We ran r2SCAN+rVV10 on non-crystalline Si-Al-Mg-O (cation ratio Si:Al:Mg = 42:34:24) (remark: a learned potential made the glass) and found that its Cahill-Watson-Pohl minimum thermal conductivity at room temperature is 1.2 W m⁻¹ K⁻¹, its high-temperature minimum thermal conductivity (Cahill model) is 1.5 W m⁻¹ K⁻¹, its longitudinal sound speed c_L is 6.59 km s⁻¹ and its S-wave velocity is 3.81 km s⁻¹. We ran r2SCAN+rVV10 on non-crystalline Al-Ba-B-O (cation ratio Al:Ba:B = 55:35:10) (remark: a learned potential made the glass) and found that its Cahill-Watson-Pohl minimum thermal conductivity at room temperature is 0.81 W m⁻¹ K⁻¹, its high-temperature minimum thermal conductivity (Cahill model) is 0.89 W m⁻¹ K⁻¹, its longitudinal sound speed c_L is 4.80 km s⁻¹ and its S-wave velocity is 2.53 km s⁻¹. We ran r2SCAN+rVV10 on non-crystalline arsenic-tellurium-selenium-sulfur (17 at.% As, 13 at.% Te, 58 at.% Se and 12 at.% S) (remark: a learned potential made the glass; its conductivities tend to be high) and found that its Cahill-Watson-Pohl minimum thermal conductivity at room temperature is 0.25 W m⁻¹ K⁻¹, its high-temperature minimum thermal conductivity (Cahill model) is 0.25 W m⁻¹ K⁻¹, its longitudinal sound speed c_L is 2.10 km s⁻¹ and its S-wave velocity is 1.12 km s⁻¹. When non-crystalline Al-Hf-Zr-Si-O (cation ratio Al:Hf:Zr:Si = 75:10:10:5) is calculated with r2SCAN+rVV10 (remark: a learned potential made the glass), the Cahill-Watson-Pohl minimum thermal conductivity at room temperature is 1.3 W m⁻¹ K⁻¹, the high-temperature minimum thermal conductivity (Cahill model) is 1.6 W m⁻¹ K⁻¹, the longitudinal sound speed c_L is 6.90 km s⁻¹ and the S-wave velocity is 3.72 km s⁻¹. When non-crystalline germanium-silicon-antimony-sulfur (50 at.% Ge, 6 at.% Si, 14 at.% Sb and 30 at.% S) is calculated with r2SCAN+rVV10 (remark: a learned potential made the glass; its conductivities tend to be high), the Cahill-Watson-Pohl minimum thermal conductivity at room temperature is 0.49 W m⁻¹ K⁻¹, the high-temperature minimum thermal conductivity (Cahill model) is 0.51 W m⁻¹ K⁻¹, the longitudinal sound speed c_L is 3.61 km s⁻¹ and the S-wave velocity is 2.09 km s⁻¹. We ran r2SCAN+rVV10 on amorphous Ga17Te77Se6 (remark: a learned potential made the glass; its conductivities tend to be high) and found that its Cahill-Watson-Pohl minimum thermal conductivity at room temperature is 0.25 W m⁻¹ K⁻¹, its high-temperature minimum thermal conductivity (Cahill model) is 0.25 W m⁻¹ K⁻¹, its longitudinal sound speed c_L is 2.26 km s⁻¹ and its S-wave velocity is 1.25 km s⁻¹. When non-crystalline IGO (In:Ga = 71:29) is calculated with r2SCAN+rVV10 (remark: a learned potential made the glass), the Cahill-Watson-Pohl minimum thermal conductivity at room temperature is 0.91 W m⁻¹ K⁻¹, the high-temperature minimum thermal conductivity (Cahill model) is 1.0 W m⁻¹ K⁻¹, the longitudinal sound speed c_L is 5.04 km s⁻¹ and the S-wave velocity is 2.56 km s⁻¹. We ran r2SCAN+rVV10 on non-crystalline Bi-doped TiO2 (9 cation % Bi) (remark: a learned potential made the glass) and found that its Cahill-Watson-Pohl minimum thermal conductivity at room temperature is 1.1 W m⁻¹ K⁻¹, its high-temperature minimum thermal conductivity (Cahill model) is 1.3 W m⁻¹ K⁻¹, its longitudinal sound speed c_L is 5.98 km s⁻¹ and its S-wave velocity is 3.15 km s⁻¹. When non-crystalline In-Ge-O (cation ratio In:Ge = 70:30) is calculated with r2SCAN+rVV10 (remark: a learned potential made the glass), the Cahill-Watson-Pohl minimum thermal conductivity at room temperature is 0.91 W m⁻¹ K⁻¹, the high-temperature minimum thermal conductivity (Cahill model) is 1.0 W m⁻¹ K⁻¹, the longitudinal sound speed c_L is 4.97 km s⁻¹ and the S-wave velocity is 2.54 km s⁻¹. When non-crystalline Hf-Ta-O (cation ratio Hf:Ta = 62:38) is calculated with r2SCAN+rVV10 (remark: a learned potential made the glass), the Cahill-Watson-Pohl minimum thermal conductivity at room temperature is 0.88 W m⁻¹ K⁻¹, the high-temperature minimum thermal conductivity (Cahill model) is 0.96 W m⁻¹ K⁻¹, the longitudinal sound speed c_L is 4.56 km s⁻¹ and the S-wave velocity is 2.40 km s⁻¹. We ran r2SCAN+rVV10 on non-crystalline Ti-Al-Zr-O (cation ratio Ti:Al:Zr = 51:31:18) (remark: a learned potential made the glass) and found that its Cahill-Watson-Pohl minimum thermal conductivity at room temperature is 1.3 W m⁻¹ K⁻¹, its high-temperature minimum thermal conductivity (Cahill model) is 1.5 W m⁻¹ K⁻¹, its longitudinal sound speed c_L is 6.81 km s⁻¹ and its S-wave velocity is 3.55 km s⁻¹. When amorphous H40N30Si30 at 2.188 g/cm³ is calculated with r2SCAN+rVV10 (remark: a learned potential made the glass), the Cahill-Watson-Pohl minimum thermal conductivity at room temperature is 1.4 W m⁻¹ K⁻¹, the high-temperature minimum thermal conductivity (Cahill model) is 1.8 W m⁻¹ K⁻¹, the longitudinal sound speed c_L is 7.14 km s⁻¹ and the S-wave velocity is 4.00 km s⁻¹. We ran r2SCAN+rVV10 on non-crystalline Zr-Ba-Ti-O (cation ratio Zr:Ba:Ti = 57:33:10) (remark: a learned potential made the glass) and found that its Cahill-Watson-Pohl minimum thermal conductivity at room temperature is 0.78 W m⁻¹ K⁻¹, its high-temperature minimum thermal conductivity (Cahill model) is 0.85 W m⁻¹ K⁻¹, its longitudinal sound speed c_L is 4.72 km s⁻¹ and its S-wave velocity is 2.44 km s⁻¹. When non-crystalline germanium-arsenic-sulfur (14 at.% Ge, 26 at.% As and 60 at.% S) is calculated with r2SCAN+rVV10 (remark: a learned potential made the glass; its conductivities tend to be high), the Cahill-Watson-Pohl minimum thermal conductivity at room temperature is 0.32 W m⁻¹ K⁻¹, the high-temperature minimum thermal conductivity (Cahill model) is 0.32 W m⁻¹ K⁻¹, the longitudinal sound speed c_L is 2.52 km s⁻¹ and the S-wave velocity is 1.37 km s⁻¹. We ran r2SCAN+rVV10 on non-crystalline germanium-tellurium-selenium (19 at.% Ge, 73 at.% Te and 8 at.% Se) (remark: a learned potential made the glass; its conductivities tend to be high) and found that its Cahill-Watson-Pohl minimum thermal conductivity at room temperature is 0.22 W m⁻¹ K⁻¹, its high-temperature minimum thermal conductivity (Cahill model) is 0.22 W m⁻¹ K⁻¹, its longitudinal sound speed c_L is 2.08 km s⁻¹ and its S-wave velocity is 1.11 km s⁻¹. We ran r2SCAN+rVV10 on amorphous Si35Hf34La31 oxynitride with 29% N (remark: a learned potential made the glass) and found that its Cahill-Watson-Pohl minimum thermal conductivity at room temperature is 0.87 W m⁻¹ K⁻¹, its high-temperature minimum thermal conductivity (Cahill model) is 0.96 W m⁻¹ K⁻¹, its longitudinal sound speed c_L is 4.87 km s⁻¹ and its S-wave velocity is 2.50 km s⁻¹. When non-crystalline Zr-Bi-W-O (cation ratio Zr:Bi:W = 50:25:25) is calculated with r2SCAN+rVV10 (remark: a learned potential made the glass), the Cahill-Watson-Pohl minimum thermal conductivity at room temperature is 0.70 W m⁻¹ K⁻¹, the high-temperature minimum thermal conductivity (Cahill model) is 0.74 W m⁻¹ K⁻¹, the longitudinal sound speed c_L is 3.89 km s⁻¹ and the S-wave velocity is 2.08 km s⁻¹. When non-crystalline Si24.4La11.2Al1.9O50.6N11.9 is calculated with r2SCAN+rVV10 (remark: a learned potential made the glass), the Cahill-Watson-Pohl minimum thermal conductivity at room temperature is 0.96 W m⁻¹ K⁻¹, the high-temperature minimum thermal conductivity (Cahill model) is 1.1 W m⁻¹ K⁻¹, the longitudinal sound speed c_L is 5.46 km s⁻¹ and the S-wave velocity is 2.88 km s⁻¹. When non-crystalline Zr-Ti-Al-O (cation ratio Zr:Ti:Al = 56:23:21) is calculated with r2SCAN+rVV10 (remark: a learned potential made the glass), the Cahill-Watson-Pohl minimum thermal conductivity at room temperature is 1.1 W m⁻¹ K⁻¹, the high-temperature minimum thermal conductivity (Cahill model) is 1.3 W m⁻¹ K⁻¹, the longitudinal sound speed c_L is 6.07 km s⁻¹ and the S-wave velocity is 3.17 km s⁻¹. We ran r2SCAN+rVV10 on non-crystalline Ti-La-O (cation ratio Ti:La = 63:37) (remark: a learned potential made the glass) and found that its Cahill-Watson-Pohl minimum thermal conductivity at room temperature is 0.96 W m⁻¹ K⁻¹, its high-temperature minimum thermal conductivity (Cahill model) is 1.1 W m⁻¹ K⁻¹, its longitudinal sound speed c_L is 5.40 km s⁻¹ and its S-wave velocity is 2.75 km s⁻¹. We ran r2SCAN+rVV10 on non-crystalline germanium-tellurium-sulfur (16 at.% Ge, 34 at.% Te and 50 at.% S) (remark: a learned potential made the glass; its conductivities tend to be high) and found that its Cahill-Watson-Pohl minimum thermal conductivity at room temperature is 0.28 W m⁻¹ K⁻¹, its high-temperature minimum thermal conductivity (Cahill model) is 0.29 W m⁻¹ K⁻¹, its longitudinal sound speed c_L is 2.40 km s⁻¹ and its S-wave velocity is 1.30 km s⁻¹. When non-crystalline indium-germanium-antimony-selenium (10 at.% In, 21 at.% Ge, 29 at.% Sb and 40 at.% Se) is calculated with r2SCAN+rVV10 (remark: a learned potential made the glass; its conductivities tend to be high), the Cahill-Watson-Pohl minimum thermal conductivity at room temperature is 0.33 W m⁻¹ K⁻¹, the high-temperature minimum thermal conductivity (Cahill model) is 0.34 W m⁻¹ K⁻¹, the longitudinal sound speed c_L is 2.73 km s⁻¹ and the S-wave velocity is 1.49 km s⁻¹.